{"compound": "ScMgPt2Ga4", "space_group": "Amm2", "system": "(100) surface, ending in Ga over ScPt", "method": "r²SCAN", "electron work function [eV]": 4.33}
{"compound": "ZrFe4Si2", "space_group": "Pnnm", "system": "(121) surface", "method": "r²SCAN", "electron work function [eV]": 4.28}